CrO$_2$ (Pnma, no. 62), temperature: 300 by HSE -> τ$_{4ph}$⁻¹/τ$_{tot}$⁻¹ for heat-carrying phonons at room temperature (HSE06, Boltzmann equation) 2.6 %, thermal-conductivity-weighted median phonon mean free path at room temperature from HSE06 BTE calculations 52.4 nm
AlFeBP$_3$O$_{12}$ (P6$_3$, no. 173), temperature: 300 by HSE -> τ$_{4ph}$⁻¹/τ$_{tot}$⁻¹ for heat-carrying phonons at room temperature (HSE06, Boltzmann equation) 17.4 %, thermal-conductivity-weighted median phonon mean free path at room temperature from HSE06 BTE calculations 49.3 nm